Calculations on La2Ir3Sn5 (Ibam) with r2SCAN yield a net magnetic moment of 0.00 μB/formula unit.
With RPBE, we obtain for corundum V₂O₃ (remark: other calculations of this phase find no net moment) a magnetic moment of 2.24 μB/formula unit.
With vdW-DF3-opt2, we obtain for FeB-type MnB (Pnma, #62) a total spin moment of 1.8 μB/formula unit.
With r²SCAN+rVV10, we obtain for InBi3 (I-42d) a total spin moment per formula unit of 0.00 μB.
With r2SCAN, we obtain for Na₃Mn₂FeSb₃ (Cmme, #67) a magnetic moment of 0.00 μB per formula unit.
Calculations on Nb7In2C6 (P-3m1) with r2SCAN yield a total spin moment of 0.00 μB/formula unit.
With HSE06, we obtain for ScGaO₃ (P6₃cm, #185) a net magnetic moment of 0.00 μB/formula unit.
Calculations on FeTiO₃ (Cm, #8) with r²SCAN+U yield a magnetic moment of 2.0 μB/formula unit.